First-principles data

AgTaCl6 (R-3) by r²SCAN+rVV10 -> EFG tensor eigenvalue V_zz for Ag -0.28 ×10²¹ V/m², η_Q(Ag) 0.00, EFG tensor eigenvalue V_zz for Ta 0.60 ×10²¹ V/m², η_Q(Ta) 0.00, magnitude of the Ta quadrupole coupling constant 46.4 MHz, highest nuclear quadrupole resonance frequency of tantalum 9.93 MHz
Na₂Ga₂SiS₆ (#43) by DFT (r2SCAN) -> energy spacing of the two uppermost valence bands 0.09 eV
Cu₂Ga₂Se₃S (#5) by DFT (r2SCAN) -> mass density 5.30 g/cc, energy relative to competing phases 4 meV/atom, cohesive energy per atom 3.61 eV atom⁻¹
Ir₀.₂₅Ti₀.₇₅O₂ (#61), randomly substituted solid solution by DFT (r2SCAN) -> formation enthalpy -2.65 eV atom⁻¹
CdSO₄·H₂O (#14), nitrogen incorporated on the oxygen sublattice (N_O), 4e site at (0.28, 0.1, 0.23), most favorable growth conditions for the defect by r²SCAN with HSE06 band edges -> defect formation energy E^f for a mid-gap Fermi level 2.81 eV
CaH₂PbO₂Br₂ (#8), sulfur incorporated on the oxygen sublattice (S_O) (3-fold site), site fraction 1/8 by hybrid DFT (HSE06) (remark: doubtful: it relaxed to a cell whose proportions differ from the given one's by over 8%) -> calculated largest energy gap near the Fermi level 3.939 eV, calculated E_gap (HOMO-LUMO) 3.939 eV
Co₈P₈Te₅Se₃ (#1) by GW (G₀W₀@PBEsol) -> calculated band-gap energy 0.83 eV
IrTaO4 (I41md) by DFT (r2SCAN) -> electron effective mass for density of states calculations 6.8 mₑ, effective density of states in the conduction band at 300 K 4.5e+20 per cm³, energy separation between the two lowest conduction bands 0.13 eV, effective mass (holes) 1.3 mₑ, valence-band density-of-states effective mass 2.0 mₑ, effective density of states in the valence band at 300 K 7.3e+19 per cm³
α-SnS (Pnma), holes by HSE06 with spin–orbit coupling -> max. power factor/τ (Seebeck magnitude ≥ 100 μV/K, T = 300 K) 5.6 ×10¹⁰ W/(m K² s)
TlAgThSe3 (Cmcm) by r²SCAN+rVV10 -> electron effective mass along the a axis 0.67 mₑ, b-axis electron effective mass 0.96 mₑ, electron effective mass along c 0.98 mₑ
Ag₁₀Si₃S₁₁ (#2), sulfur-on-silicon antisite defect (S_Si), most favourable growth environment for this defect, position 2i, (x, y, z) = (0.3, 0.51, 0.3) by r²SCAN with HSE06 band edges (remark: further charges may be stable) -> defect formation energy at the valence band maximum (q = 0) 2.00 eV, defect formation energy at the valence band maximum (q = -1) 2.94 eV, defect formation energy at the valence band maximum (q = -2) 4.10 eV
Ba₂HfTe₂S₂ (#139) by r²SCAN+rVV10 -> calculated band-gap energy 0.45 eV